Within LDA, Ti2W5Fe6 (R-3m) (remark: the magnetic order is undecided) is found to have a total spin moment of 0.00 μB/formula unit.
Within r²SCAN, MnRhAs (P-62m) is found to have a total spin moment of 0.00 μB/formula unit.
NH4CsAg2Cd2I8 (P222, no. 16) was studied in r2SCAN+rVV10, where its total spin moment equals 0.00 μB/formula unit.
Within HSE, Eu2Pt intermetallic (Fm-3m, no. 225) (remark: another spin order may be lower) is found to have a total spin moment of 14.13 μB/formula unit.
iron cobalt germanide (Fe2CoGe) (P4/mmm, no. 123) was studied in HSE, where its total spin moment equals 8.03 μB/formula unit.
Within r2SCAN+D4, Nb2CI2 (P-3m1, no. 164) is found to have a total spin moment of 0.00 μB/formula unit.
Within BEEF-vdW, Pt5NiAg4 (P4/mmm) (remark: another spin order may be lower) is found to have a total spin moment of 1.43 μB/formula unit.
KY3ThCoNi2C9 (Pc, no. 7) was studied in r²SCAN, where its total spin moment equals 0.00 μB/formula unit.